First-principles data

| formula | symmetry | case | functional | remark | result |
|---|---|---|---|---|---|
| Cd₂Ge₂AsP₃ | C2, No. 5 | In on the Ge site | a hydrogen-like model (on r2SCAN's band mass) | a hydrogen-like estimate | acceptor ionization energy ΔEA from the valence band edge 0.02 eV; depth of the defect's deepest level from the nearer band edge 0.02 eV |
| Na3Ca12Bi4Se3Br9 | Pm-3n | Li on Ca's site | r2SCAN, against HSE06's band edges | - | acceptor ionization energy ΔEA from the valence band edge 0.33 eV; depth of the defect's deepest level from the nearer band edge 0.33 eV; defect luminescence band maximum 1.56 eV; defect capture barrier Eb (classical) 1.41 eV |
| Lu₂TeSIBr | P2₁/m, No. 11 | P on the S site | r2SCAN+rVV10, against HSE06's band edges | relaxed again to a c axis 11% shorter than its try's | acceptor ionization energy ΔEA from the valence band edge 0.35 eV; depth of the defect's deepest level from the nearer band edge 0.35 eV |
| 3R beta-CuSCN | R3m | interstitial P | r2SCAN, against HSE06's band edges | - | acceptor ionization energy ΔEA from the valence band edge 1.76 eV; depth of the defect's deepest level from the nearer band edge 1.66 eV |